Calculated properties

formula & symmetry & case & functional & remark & result \\
\hline
B1 Cu2 Ga1 S4 & I-4 & Sm substitutional on Cu, site 2c at 0 0.5 0.25 & r2SCAN with HSE06 band edges & further charges may be stable & unpaired electrons outside 4f shells (charge +2) 0.00; unpaired electrons outside 4f shells (charge 0) 0.00; unpaired electrons outside 4f shells (charge -2) 0.00; unpaired electrons outside 4f shells (charge -3) 1 \\
Er2 Hf1 S5 & Pnma & Mg substitutional on Er & r2SCAN with HSE06 band edges & further charges may be stable & unpaired electrons outside 4f shells (charge 0) 1; unpaired electrons outside 4f shells (charge -1) 0.00 \\
β-Sr2SiO4 & P2_1/c & Sm substitutional on Sr, site 4e at 0.03 0.0 0.3 & r2SCAN with HSE06 band edges & further charges may be stable & unpaired electrons outside 4f shells (charge +1) 0.00; unpaired electrons outside 4f shells (charge 0) 1 \\
α-Mg3Sb2 & - & Tm substitutional on Mg, site 1a at 0 0 0 & r2SCAN+rVV10 with HSE06 band edges & - & unpaired electrons outside 4f shells (charge +1) 0.00; unpaired electrons outside 4f shells (charge 0) 1 \\
sulvanite-type Cu3TaTe4 & - & Dy substitutional on Cu & r2SCAN+rVV10 with HSE06 band edges & - & unpaired electrons outside 4f shells (charge +2) 0.00; unpaired electrons outside 4f shells (charge +1) 1; unpaired electrons outside 4f shells (charge -1) 1 \\
monoclinic double perovskite Sr2CaMoO6 & - & Tm substitutional on Ca & r2SCAN with HSE06 band edges & further charges may be stable; Its formation energy is below zero at every Fermi level, so either the crystal takes up this defect in bulk, or a competing phase that would limit it isn't listed & unpaired electrons outside 4f shells (charge +1) 0.00; unpaired electrons outside 4f shells (charge 0) 1 \\